{"compound": "cubic CdF2", "method": "DFT-HSE06", "cell volume (12 atoms) [Å³]": 159.0, "volume per atom [Å³]": 13.25}
{"compound": "Sr2BaGeI2", "space_group": "C2/m", "method": "r²SCAN+rVV10", "volume of the unit cell [Å³]": 966.0, "number of atoms in the cell": 24}
{"compound": "Hg3SSeTe", "space_group": "P3m1", "method": "DFT-PBE", "remark": "doubtful", "unit cell volume [Å³]": 188.9, "number of formula units Z": 1}
{"compound": "FeSb2O4", "space_group": "P4_2/mbc", "method": "HSEsol", "cell volume V (Z = 4) [Å³]": 429.2}
{"compound": "La2GeSiTe", "space_group": "R3m", "method": "r²SCAN+rVV10", "volume of the conventional unit cell (hexagonal axes) [Å³]": 406.2, "number of formula units Z": 3}
{"compound": "Sn2IrEu", "space_group": "Cmcm", "method": "DFT-r2SCAN", "volume of the conventional unit cell [Å³]": 370.4, "number of atoms in the cell": 16}
{"compound": "WIr2", "space_group": "C2/m", "method": "BEEF-vdW", "cell volume V (12 atoms) [Å³]": 180.8, "volume per atom [Å³]": 15.07}
{"compound": "Mn4Zn3BaO12", "space_group": "Im-3", "method": "PBE+U", "unit cell volume (Z = 2) [Å³]": 422.8}